1. CuCoFeF6 (P4_2nm): r2SCAN+U vibrational entropy at 50 K 15.3 J/(mol K), vibrational entropy at 100 K 59.4 J/(mol K), vibrational entropy at 200 K 152.1 J/(mol K), vibrational entropy at 298 K 224.1 J/(mol K), vibrational entropy at 600 K 369.9 J/(mol K), vibrational entropy at 1000 K 481.5 J/(mol K)